Calculated properties

formula  space group  system  method  remark  result
tetragonal AuY$_{2}$Mg(110)  P4/mmm, #123  10.4 Å slab  AM05  doubtful: it includes the strain energy of another functional's geometry  surface energy 1.20 J/m2
monoclinic NbMg$_{2}$N$_{3}$  C2/c, #15  T = 600 K  DFT (r2SCAN)  -  median free path (heat carriers) 42 nm; median speed (heat carriers) 4.3 km/s; median lifetime (heat carriers) 8.9 ps